Computed values

formula & space group & system & method & remark & result & experimental value \\
\hline
SrAgIn4 & Cmcm & - & r2SCAN & - & energy of formation -0.35 eV per atom & - \\
chalcopyrite silver aluminium sulfide & - & holes & HSE06 with spin–orbit coupling & - & Seebeck coefficient at 300 K (doping 1e+18 per cm³) 743 μV/K; Seebeck coefficient at 300 K (doping 1e+19 per cm³) 545 μV/K; Seebeck coefficient at 300 K (doping 1e+20 per cm³) 349 μV/K; Seebeck coefficient at 300 K (doping 1e+21 per cm³) 163 μV/K & - \\
Hf2RhAu & P4/mmm & - & r2SCAN & - & permittivity at 633 nm (ε1) -8.3; permittivity at 633 nm (ε2) 8.1 & - \\
BaHfOS2 & P4/mmm & holes & HSE06 with spin–orbit coupling & - & Seebeck coefficient at 300 K (doping 1e+18 per cm³) 458 μV/K; Seebeck coefficient at 300 K (doping 1e+21 per cm³) 73 μV/K & - \\
non-crystalline Si–Al–O–N (36 at.% Si, 4.9 at.% Al, 18.3 at.% O and 40.7 at.% N) & - & - & r2SCAN & a learned potential made the glass & static dielectric constant 7.902 & - \\
CdAu2SiO4 & I-4 & - & HSE06 & - & net moment 0.00 μB per atom & - \\
BiAs (bismuth arsenide) & R3 & - & r2SCAN+rVV10 & - & barrier to sliding 1.42 meV/Å²; barrier to sliding, at the harder gap if there are two 13.72 meV/Å² & - \\
Mn3O4 & I41/amd & - & r2SCAN+U & - & mean linear thermal expansion (100 K) 2.5 ppm/K; mean linear thermal expansion (200 K) 5.6 ppm/K; mean linear thermal expansion (300 K) 7.1 ppm/K; mean linear thermal expansion (400 K) 7.8 ppm/K; mean linear thermal expansion (500 K) 8.2 ppm/K; mean linear thermal expansion (700 K) 8.6 ppm/K & linear thermal expansion coefficient = 8.8 10⁻⁶/K (298 to 1073 K) \\
Ti4CP2N & P-3m1 & - & r2SCAN & - & states at the Fermi level per eV per atom of its element (Ti 3d) 0.73; states at the Fermi level per eV per atom of its element (C 2p) 0.067; states at the Fermi level per eV per atom of its element (P 3p) 0.14; states at the Fermi level per eV per atom of its element (N 2p) 0.050 & - \\
AlInN2(100) [wurtzite (11-20)]/NaCl(100) heterojunction & - & - & r2SCAN+rVV10 with HSE06 band edges & - & valence offset (film less substrate) 3.11 eV; conduction offset (film less substrate) -1.06 eV & - \\
Ba3PdGa3 & Cmcm & - & r2SCAN & - & states at the Fermi level 0.65 per eV per atom & - \\
Pt3CuGe6 & R-3m & +3% [0001] uniaxial strain, lateral dimensions fixed & mBEEF & - & computed band gap 0.00 eV & - \\
Ba4Lu6O13 & Iba2 & - & r2SCAN shifted to the HSE06 gap & - & refractive index at long wavelengths 1.93; electronic permittivity 3.71; refractive index at 589 nm 1.96; birefringence at long wavelengths 0.033; birefringence at 589 nm 0.035; Abbe number 41 & - \\
AgAuO2 & Pmmm & - & PBEsol & - & density of states within about 0.2 eV of the Fermi level 0.316 states/eV per atom; mean Fermi velocity 3.177 10⁵ m/s; resistivity times mean free path, ρλ (mean over directions) 28.71 10⁻¹⁶ Ω m² & - \\
Hf3Si & Pmmn & - & rSCAN & - & density of states within about 0.2 eV of the Fermi level 0.512 states/eV per atom & - \\
MnMoF5 & C2/c & (10-2)-oriented surface & r2SCAN+U & - & surface energy 0.55 J/m² & - \\
Zn4P6N12S & I-43m & holes & HSE06 with spin–orbit coupling & - & Seebeck coefficient at 600 K (doping 1e+18 per cm³) 807 μV/K; Seebeck coefficient at 600 K (doping 1e+19 per cm³) 609 μV/K; Seebeck coefficient at 600 K (doping 1e+20 per cm³) 410 μV/K; Seebeck coefficient at 600 K (doping 1e+21 per cm³) 214 μV/K & - \\
ordered MgTe0.5Se0.5 & R3m & Li at an interstitial site (Li_i) & the study of a defect (r2SCAN+rVV10, against HSE06's band edges) & - & defect's formation energy in mid-gap, under the growth that favours it -0.30 eV; interstitial's formation energy in mid-gap, from its element -1.04 eV & - \\
Pb3CdSSe3 & Imm2 & ε_[100] = +2%, uniaxial & r2SCAN & doubtful & mean electron mass 0.19 electron masses & - \\
SrGe2P2 & P42mc & Si incorporated on the P sublattice (Si_P) & r2SCAN with HSE06 band edges & - & emission width at 300 K (electron capture at charge 0) 0.27 eV & - \\
BaCu2SnSeS3 & P1 & electrons & HSE06 with spin–orbit coupling & - & highest power factor over relaxation time (300 K) 2.3 ×10¹⁰ W/(m K² s); highest power factor over relaxation time (600 K) 6.1 ×10¹⁰ W/(m K² s); highest power factor over relaxation time (900 K) 11 ×10¹⁰ W/(m K² s) & - \\
Ac3O4 & P-3m1 & - & PBEsol & - & volume 20.1 Å³ per atom & - \\
CePaAsN2 & I4mm & - & HSE06 & - & computed least direct gap 0.83 eV; computed band gap with spin-orbit coupling 0.50 eV; computed least direct gap with spin-orbit coupling 0.59 eV & - \\
HfTi6Sn6 & P6/mmm & - & r2SCAN & - & field gradient Vzz (Hf) -10.6 ×10²¹ V/m²; field gradient's asymmetry (Hf) 0.00; quadrupole coupling size (Hf) 864 MHz; highest NQR line (Hf) 185 MHz; field gradient Vzz (Ti) -3.98 ×10²¹ V/m²; field gradient's asymmetry (Ti) 0.50 & - \\